Computed values

Formula & Space group & Functional & Result \\
\hline
calcium titanium oxide (Ca$_{6}$TiO$_{8}$) & No. 225 & r²SCAN, quasi-harmonic to first order, at constant pressure, with the electrons' part, if any & C$_{P}$ (r²SCAN, T = 300 K) 309 J/(mol K) \\
SrPdPt2 & R-3m & DFT-r2SCAN & energy above the convex hull 4 meV atom⁻¹; atomization energy per atom 5.06 eV/atom; density of states at the Fermi energy 0.64 per eV per atom; Sommerfeld parameter γ from the bare DOS at E$_{F}$ 6.04 mJ/(mol K²); crystallographic density D$_{x}$ 12.62 g/cm3; E$_{form}$ (SOC) -0.722 eV/atom \\
chromium niobium oxide (CrNbO$_{4}$) & No. 18 & a learned potential, harmonic, at constant volume, on a structure that the potential relaxed and DFT didn't & harmonic heat capacity at 298 K by a learned potential 108.6 J/(mol K) \\
Cr2Co & Fd-3m & PBEsol+DMFT & Sommerfeld coefficient 9.714 mJ/(mol K²) \\